Computed values

According to non-SCC DFTB (tight binding), fluorite-type SiO₂ has an energy relative to the rutile structure of 1432 meV/atom.